formula	symmetry	functional	result
CdCu2GeSe2Te2	#42	r2SCAN	unit cell volume (Z = 4) 825.9 Å³
Ga3P2Sb	P3m1	PET-OMAD-S (machine-learned potential)	cell volume V 136.0 Å³; number of atoms in the cell 6
UY6O12	#148	PBEsol	conventional cell volume (hexagonal axes) 787.7 Å³; number of atoms in the cell 57
Y3CF5	#189	PBEsol	volume of the conventional unit cell 127.8 Å³; number of atoms in the cell 9
Ni2PdCu	#10	PBEsol	volume of the unit cell (Z = 1) 47.17 Å³; volume per atom 11.79 Å³
MoRb2O2S2	#15	PET-OMAD-S (machine-learned potential)	cell volume V (28 atoms) 697.8 Å³
AlNiCeSi3	#63	HSE06	volume of the unit cell 390.0 Å³; number of atoms in the cell 24
Nb2TiC2	#71	PBEsol	volume of the unit cell (Z = 2) 126.1 Å³; volume per atom 12.61 Å³